Compound	Space group	Case	Functional	Result
triclinic Fe8V7O24	P1	-	r2SCAN+U	calculated density 4.91 g/cm³; formation energy ΔEcp relative to the most competing phases 54 meV atom⁻¹
monoclinic Bi2MgS4	C2/m	n-type carriers	r2SCAN + SOC	S at carrier concentration 1e+18 cm⁻³ and T = 600 K -616 uV/K; S at carrier concentration 1e+19 cm⁻³ and T = 600 K -418 uV/K; S at carrier concentration 1e+20 cm⁻³ and T = 600 K -219 uV/K; S at carrier concentration 1e+21 cm⁻³ and T = 600 K -48 uV/K
YPd3 on Si(001)	-	-	r2SCAN	interfacial energy -0.05 J/m2
monoclinic MgCdZn2Sb4	P2_1	-	r2SCAN	shear modulus 26 GPa; Young's modulus (Y) 66 GPa
monoclinic TaNi2TeSe2	P2_1/m	-	r2SCAN+rVV10	imaginary part of the dielectric constant due to interband transitions at 0.5 eV 24; imaginary part of the dielectric constant due to interband transitions at 0.75 eV 11; imaginary part of the dielectric constant due to interband transitions at 1 eV 7.0; imaginary part of the dielectric constant due to interband transitions at 1.25 eV 8.6; imaginary part of the dielectric constant due to interband transitions at 1.5 eV 9.7; imaginary part of the dielectric constant due to interband transitions at 2 eV 11
Li4Co5SnO12	C2/m	119Sn Mössbauer spectrum	r2SCAN	chemical isomer shift of tin relative to SnO2 or CaSnO3 0.37 mm/s; nuclear quadrupole splitting of Sn -0.49 mm/s; electric field gradient (EFG) Vzz at tin nuclei 5.87 ×10²¹ V/m²; asymmetry parameter of the electric field gradient at Sn 0.03
rhombohedral Ca2AuO2I	R-3m	-	PET-MAD-S 1.6 (machine-learned potential)	lowest optical-branch frequency at the BZ center (negative for an imaginary mode) 56.56 1/cm; orientation-averaged phonon thermal conductivity at 300 K 5.148 W/(m K); 300 K lattice thermal conductivity (LTC) transverse to the c axis 6.027 W/(m K); c-axis lattice thermal conductivity at 300 K 3.388 W/(m K); isotropic average of the lattice thermal conductivity tensor at 300 K in the absence of isotopic disorder 5.188 W/(m K)
hexagonal ScAgSi	P-6m2	-	MACE-MPA-0 (machine-learned potential)	lowest optical-branch frequency at the BZ center (negative for an imaginary mode) 120.1 1/cm
hexagonal CuAl	P6/mmm	-	r2SCAN	copper 3d density of states at the Fermi energy per eV per copper atom 0.11; aluminum 3p density of states at the Fermi energy per eV per aluminum atom 0.36
tetragonal MoRu2Cu	P4/mmm	-	r2SCAN+SOC	density of states within about 0.2 eV of the Fermi energy 0.593 states/eV per atom; ⟨vF⟩ 3.649 10⁵ m/s
Mg2CdZn2Se5	Imm2	-	r2SCAN+rVV10	electric field gradient (EFG) Vzz at zinc nuclei 0.82 ×10²¹ V/m²; asymmetry parameter of the electric field gradient at Zn 0.55; absolute value of eQV_zz/h at the zinc nucleus 2.43 MHz; highest Zn NQR frequency 0.692 MHz
sulvanite copper niobium selenide	P-43m	-	r2SCAN	shear modulus 25 GPa; Young's modulus (Y) 61 GPa